1. Ag2CuAsO4 [P1], self-trapped electron: r2SCAN (remark: no self-trapped carrier was found) trapping energy 0.00 eV
2. LaYCrN4 [P21/m]: r2SCAN bulk over shear modulus 3.12, longitudinal sound speed 5.30 km/s, transverse sound speed 2.51 km/s, mean sound speed 2.83 km/s, Debye temperature 346 K, minimum lattice thermal conductivity 0.97 W/(m K)